Calculated properties

r2SCAN+U predicts that post-perovskite NaCoF₃ has a calculated E_g^dir of 3.83 eV. r2SCAN meta-GGA predicts that monoclinic RbSbBr₂F₂ (space group #11) has a formation energy per atom of -1.9 eV per atom.